{"formula": "PtLa8Ge5", "sg": "I-4", "xc": "r2SCAN", "modulus of rigidity (G) [GPa]": 25.2, "tensile modulus [GPa]": 65.1, "transverse contraction ratio": 0.29, "calculated density [g cm⁻³]": 6.77, "incompressibility K [GPa]": 52.1, "universal elastic anisotropy index": 0.36}